Computed values

When NiPt4Al (Cmmm) is calculated with r²SCAN, the DOS at the Fermi level is 0.51 per eV per atom.
We ran r²SCAN on InAuAgPd (#216) and found that its DOS at the Fermi level is 0.31 per eV per atom.
When AuRuCa<sub>2</sub>N (#123) is calculated with r²SCAN, the DOS at the Fermi level is 0.36 per eV per atom.
We ran r²SCAN on Sc2Rh5SiB2 (P4/mbm) and found that its DOS at the Fermi level is 0.20 per eV per atom.